| formula | space group | case | method | remark | result |
|---|---|---|---|---|---|
| glassy GeSbSe (atomic ratio Ge:Sb:Se = 32:32:36) | - | - | r²SCAN+rVV10 | a learned potential made the glass; this method failed its lab check; its conductivities tend to be low | Allen-Feldman thermal conductivity (100 K) 0.158 W/(m K); Allen-Feldman thermal conductivity (150 K) 0.166 W/(m K); Allen-Feldman thermal conductivity (200 K) 0.170 W/(m K); Allen-Feldman thermal conductivity (250 K) 0.171 W/(m K); Allen-Feldman thermal conductivity (400 K) 0.173 W/(m K); Allen-Feldman thermal conductivity (500 K) 0.174 W/(m K) |
| CrFeB3 | Cmcm | - | r²SCAN | - | unscreened plasma energy of free electrons 2.85 eV; least unscreened plasma energy over polarisations 2.25 eV; sunlight absorbed by an opaque piece 45 %; daylight through a 10 nm film 20 %; width of hyperbolic range 0.00 eV; mean interband ε2 from 800 to 2500 nm 36 |
| galena (PbS) | Fm-3m | Tl<sub>Pb</sub> center, in the growth environment that most promotes this defect | r²SCAN+rVV10 with HSE06 band edges | - | formation energy with Fermi level at valence band top (charge 0) 0.17 eV; formation energy with Fermi level at valence band top (charge -1) 0.17 eV |
| Mg<sub>7</sub>Al<sub>22</sub>O<sub>40</sub> (magnesium aluminum oxide) | Cm | - | r²SCAN | - | electrons per atom (filled shells, Al 3p) 0.7; band centre from the valence band top (filled shells, Al 3p) -4.48 eV; electrons per atom (filled shells, O 2p) 5.2; band centre from the valence band top (filled shells, O 2p) -3.31 eV |
| MgBeF<sub>4</sub> (magnesium beryllium fluoride) | I4<sub>1</sub>/amd | - | HSE | - | computed least direct gap 10.26 eV; density 3.11 g/cm³; energy above competing phases 57 meV/atom |
| BaMgAgAl<sub>2</sub> intermetallic | Imm2 | - | r²SCAN | - | site moments (Ba) 0.04 μB; site moments (Mg) 0.03 μB |
| Cs<sub>3</sub>AuS<sub>2</sub> (cesium gold sulfide) | R-3c | - | r²SCAN+rVV10 | - | nearest neighbours (Au–S) 2.31 Å; nearest neighbours (Cs–S) 3.49 Å |
| Cd<sub>2</sub>Zn<sub>2</sub>TeS<sub>3</sub> | C2 | - | r²SCAN+rVV10 | - | shear modulus 22 GPa; Young's modulus 60 GPa |
| TiRuWN3 | P-6 | - | MACE-MPA-0 (machine-learned potential) | - | elastic constant C44 75.10 GPa; Poisson's ratio (Hill average) 0.310 |
| K<sub>2</sub>ZrF<sub>6</sub> (potassium zirconium fluoride) | C2/c | 300 K | r²SCAN | - | frequency below which heat is carried in 100 nm grains (50%) 65 cm-1; frequency below which heat is carried in 100 nm grains (90%) 439 cm-1 |
| MgHf<sub>3</sub>Zr<sub>2</sub>N<sub>6</sub> (magnesium hafnium zirconium nitride) | C2/m | - | r²SCAN | - | states at the Fermi level per eV per atom of its element (Hf 5d) 0.23; states at the Fermi level per eV per atom of its element (Zr 4d) 0.51; states at the Fermi level per eV per atom of its element (N 2p) 0.065 |
| BaNi<sub>6</sub>Ga<sub>4</sub> intermetallic | P-6m2 | - | r²SCAN | - | states at the Fermi level per eV per atom of its element (Ba 5d) 0.47; states at the Fermi level per eV per atom of its element (Ni 3d) 0.59; states at the Fermi level per eV per atom of its element (Ga 4s) 0.065; states at the Fermi level per eV per atom of its element (Ga 4p) 0.36 |
| La<sub>3</sub>SbPO | P2<sub>1</sub>/m | - | r²SCAN+rVV10 | - | states at Fermi level with spin-orbit coupling 0.42 per eV per atom |
| BaZn<sub>2</sub>In intermetallic | R3m | - | r²SCAN | - | width of hyperbolic range 0.21 eV; mean interband ε2 from 800 to 2500 nm 30 |
| KZnInF6 | P-31c | - | r²SCAN | - | electrons per atom (filled shells, K 3p) 6.0; band centre from the valence band top (filled shells, K 3p) -9.47 eV; electrons per atom (filled shells, Zn 3d) 10; band centre from the valence band top (filled shells, Zn 3d) -2.45 eV; electrons per atom (filled shells, In 5s) 0.4; band centre from the valence band top (filled shells, In 5s) -4.51 eV |
| Ti<sub>2</sub>Ni<sub>3</sub> intermetallic | Cmcm | (001) slab, 8.5 Å thick | DFT-LDA | - | work function 4.0 eV |
| SnF<sub>3</sub> (tin fluoride) | Fm-3m | - | HSE | - | computed least direct gap 4.70 eV; computed band gap with spin-orbit coupling 4.12 eV; computed least direct gap with spin-orbit coupling 4.68 eV |
| W<sub>6</sub>Ge (tungsten germanide) | P4/mmm | - | r²SCAN | - | volume 16 Å³ per atom |
| Ba<sub>7</sub>Sr intermetallic | Fm-3m | - | r²SCAN | metallic, and in good metals electrons carry most of the heat | bulk over shear modulus 2.15; longitudinal sound speed 2.03 km/s; transverse sound speed 1.09 km/s; mean sound speed 1.22 km/s; Debye temperature 90 K; minimum lattice thermal conductivity 0.14 W/(m K) |
| Y2Mg3Cu4 | C2/m | - | r²SCAN | - | width of hyperbolic range 0.00 eV; mean interband ε2 from 800 to 2500 nm 41 |
| Sc3CF3 | R-3 | - | TM | - | computed band gap 0.0 eV |
| Mo<sub>2</sub>STe<sub>3</sub> | P-3m1 | -1% isotropic strain within the (0001) plane | BEEF-vdW | - | lowest optical phonon at the zone centre (negative if imaginary) 12.38 cm⁻¹ |
| FrKAt<sub>2</sub> | R-3m | - | r²SCAN+rVV10 shifted to the HSE06 gap | - | onset of direct absorption at 1 per μm 3.80 eV; computed onset above band gap 0.03 eV; onset of direct absorption at 10 per μm 4.69 eV; direct absorption at 589 nm 0.00 per μm; efficiency of an ideal solar cell 0.5 μm thick by direct absorption 0.3 % |
| RbBSe<sub>3</sub> | P2<sub>1</sub>/c | Sb<sub>Se</sub> center, crystallographic site 4e at (0.44, 0.68, 0.68), synthesis conditions most favoring the defect | r²SCAN+rVV10 with HSE06 band edges | - | formation energy with Fermi level in mid gap 1.19 eV |